First-principles data

## amorphous Si0.9La0.1O1.67N0.19 on gallium nitride
DFT (r2SCAN) results
remark: a learned potential made the glass
density of the dielectric: 2.701 g cm⁻³
optical permittivity of the dielectric: 2.438

## amorphous Si0.6Zr0.4O1.71N0.19 on 4H-SiC
DFT (r2SCAN) results
remark: a learned potential made the glass
density of the dielectric: 3.388 g cm⁻³
optical permittivity of the dielectric: 3.120